Simulation summary

formula, space group, system, experimental value, theory, remark, result
Hg4 Pt1, Im3̄m, "(211) surface plane, PtHg₂-terminated, with 2 Hg beneath", -, DFT (r2SCAN), -, work function 4.49 eV
C₁₅H₁₃ClN₂O₂S, P1̄, "oxygen vacancy, chemical potentials from equilibrium with the compound's decomposition products, position 2i, (x, y, z) = (0.34, 0.94, 0.33)", -, r2SCAN+rVV10 with HSE06 band edges, "Its formation energy is below zero at every Fermi level, so either the crystal takes up this defect in bulk, or a competing phase that would limit it isn't listed", formation energy with Fermi level at valence band top (charge 0) -1.05 eV
ordered CdSnSb₀.₅P₁.₅, C2, -, -, DFT (r2SCAN), -, density 5.09 g/cm³; energy above competing phases 27 meV/atom; cohesive energy 2.80 eV/atom
Ca1 O6 Sr2 W1, C2/m, -, -, DFT (r2SCAN), -, energy above hull 10 meV/atom; cohesive energy 6.12 eV/atom; density 5.92 g/cm³; formation energy with spin-orbit coupling -3.044 eV/atom
C2 La1 Ru1, Amm2, -, -, DFT (r2SCAN), -, nearest neighbours (C–C) 1.38 Å; nearest neighbours (Ru–C) 2.02 Å; nearest neighbours (La–C) 2.85 Å
Br1 Fe1 O2, P2/c, -, -, r2SCAN+U, -, electron mass (at 7° from [101]) 1.0 m_e; electron mass (along b) 4.5 m_e; electron mass (at 2° from [10−1]) 7.4 m_e
LaSnN, P4/nmm, -, -, MS2, -, energy of formation -0.74 eV per atom
Cu3 Pd2, C2/m, -, -, DFT (r2SCAN), -, lattice constant a 8.223 Å; lattice constant b 3.754 Å; lattice constant c 5.824 Å; density 10.35 g/cm³; mean distance to the nearest neighbour 2.569 Å; β of the conventional cell 133.9 °
Eu1 S3 Zr1, Pnma, absolute temperature 300 K, -, DFT (r2SCAN), -, cubic forces at classical thermal displacements percent of harmonic 19; four phonon percent of heat carrying phonons scattering 13; tunnelling percent of conductivity 11
Al7 Pt1, P1̄, -, -, DFT (r2SCAN), -, density 5.186 g/cm³; mean distance to the nearest neighbour 2.738 Å; lattice constant a 4.795 Å; lattice constant b 4.836 Å; lattice constant c 5.617 Å; mean distance from the Pt site to its 12 nearest neighbours 2.780 Å
Al1 Fe1 Sn1, I4mm, -, -, DFT-PBEsol, -, volume 15.3 Å³ per atom
C1 Ge6 Zr10, P3̄1m, -, -, DFT (r2SCAN), -, field gradient Vzz (Ge) 8.67 ×10²¹ V/m²; field gradient's asymmetry (Ge) 0.70; quadrupole coupling size (Ge) 41.1 MHz; highest NQR line (Ge) 6.57 MHz; field gradient Vzz (C) -0.29 ×10²¹ V/m²; field gradient's asymmetry (C) 0.00
S2 Te4 Ti3, P3m1, external pressure of 2 GPa, -, r2SCAN+rVV10, -, change in volume -5.409 %
Al9 Au2 Ba3, Immm, -, -, DFT (r2SCAN), -, resistivity times mean free path along worst axis 42.3 ×10⁻¹⁶ Ω m²
Br5 Cs2 Tl3, C2/m, -, -, r2SCAN+rVV10, -, energy above hull 53 meV/atom; cohesive energy 2.95 eV/atom; density 5.27 g/cm³; formation energy with spin-orbit coupling -1.293 eV/atom
C2 La3, R3̄m, -, -, r2SCAN+D4, -, volume 25.7 Å³ per atom
C₁₈H₂₄CuN₆O₁₀, P1̄, -, -, hybrid DFT (HSE06), -, calculated band gap 3.76 eV
Ag1 Li1 P2, Cc, -, -, r2SCAN + SOC, -, valence spin splitting 0.00 meV; conduction spin splitting 0.00 meV
Er1 Ge1 Ti1, -, "(001) thin film, thickness ≈ 8 Å", -, LDA+U, -, density of states within about 0.2 eV of the Fermi level 2.049 states/eV per atom; spin polarisation near the Fermi level -41.98 %; largest spin moment on one atom 2.280 μB
Rb3Mg2I2Br5, I4/mmm, -, -, r2SCAN+rVV10, -, energy above hull 7 meV/atom; cohesive energy 3.14 eV/atom; density 3.97 g/cm³; formation energy with spin-orbit coupling -1.760 eV/atom
C₁₆H₁₅NO₃S, P1̄, -, -, r2SCAN + SOC, -, valence spin splitting 0.00 meV; valence spin splitting coefficient α 0.00 eV Å; conduction spin splitting 0.00 meV; conduction spin splitting coefficient α 0.00 eV Å
Cu1 Ga1 Se3 Zn1, Cm, "zinc vacancy, optimal growth conditions for forming the defect", -, r2SCAN with HSE06 band edges, further charges may be stable, formation energy with Fermi level at valence band top (charge -1) 0.91 eV; formation energy with Fermi level at valence band top (charge -2) 1.54 eV
O3 Rb2 Sn2, R3̄m, -, -, HSE06 + SOC, -, "undoped conductivity over relaxation time (a, 900 K) 0.00011 ×10¹⁸ per Ω m s; undoped conductivity over relaxation time (c, 900 K) 8.3e-05 ×10¹⁸ per Ω m s"
YGe₃(010) [Cmcm] on top of CaHI(001) [P4/nmm], -, -, -, r2SCAN+rVV10 with HSE06 band edges, this method failed a lab check: a barrier's change between two metals on one substrate, electron barrier 0.09 eV; hole barrier 3.83 eV
S6 Sn1 V3, P6₃22, -, -, DFT (r2SCAN), -, field gradient Vzz (Sn) -2.30 ×10²¹ V/m²; field gradient's asymmetry (Sn) 0.09; field gradient Vzz (S) 2.87 ×10²¹ V/m²; field gradient's asymmetry (S) 0.73; quadrupole coupling size (S) 4.82 MHz; highest NQR line (S) 2.62 MHz
As1 Ba2 Bi1 Mg1, Cmc2₁, absolute temperature 600 K, -, r2SCAN+rVV10, -, lattice thermal conductivity 0.98 W/(m K); isotopically pure lattice thermal conductivity 0.98 W/(m K); lattice thermal conductivity in 100 nm grains 0.78 W/(m K); lattice thermal diffusivity 0.86 mm²/s; isochoric heat capacity 1.14 MJ/(m³ K); heat capacity weighted anharmonic linewidth percent of frequency 3.4
Eu1 K1 Na1 O5 Ta1, P4/nmm, -, -, DFT (r2SCAN), -, highest phonon frequency 845 cm-1; highest longitudinal phonon frequency at gamma 841 cm-1; mean phonon frequency 305 cm-1; Debye temperature of the mean phonon frequency 585 K; widest phonon gap 45 cm-1; zero point energy 56.7 meV/atom
Ni1 Pd1 Rh2 Sc4, R3̄m, -, -, DFT (r2SCAN), -, reflectance (450 nm) 30 %; reflectance (550 nm) 37 %; reflectance (633 nm) 54 %; reflectance (650 nm) 55 %
amorphous La₂₁.₈Hf₁₅.₂O₆₃, -, -, -, r2SCAN+rVV10, a learned potential made the glass, Cahill-Pohl minimum thermal conductivity at 300 K 0.73 W/(m K); Cahill-Pohl minimum thermal conductivity at high temperature 0.79 W/(m K); longitudinal speed of sound 4.35 km/s; transverse speed of sound 2.17 km/s
ZnB4O7, Cmcm, -, -, DFT (r2SCAN), -, electron Frohlich coupling 1.90; electron polaron binding 207 meV; electron polaron mass 0.98 m_e; hole Frohlich coupling 2.87; hole polaron binding 316 meV; hole polaron mass 2.8 m_e
cubic Mg₂Ge, -, "substitutional tellurium impurity at the magnesium site, on 1 of 32 sublattice sites", "undoped Mg2Ge (CaF2 type, Fm-3m): band gap = 0.57 eV (indirect, optical)", hybrid DFT (HSE06), -, calculated widest gap near the Fermi level 0.534 eV; calculated gap between filled and empty levels 0.534 eV
wurtz-stannite Li₂CdSiS₄, -, "silicon vacancy, optimal growth conditions for forming the defect", -, r2SCAN with HSE06 band edges, further charges may be stable, formation energy with Fermi level at valence band top (charge +3) -0.26 eV; formation energy with Fermi level at valence band top (charge +2) -0.52 eV; formation energy with Fermi level at valence band top (charge +1) 0.86 eV; formation energy with Fermi level at valence band top (charge 0) 2.43 eV; formation energy with Fermi level at valence band top (charge -1) 4.65 eV; formation energy with Fermi level at valence band top (charge -2) 6.12 eV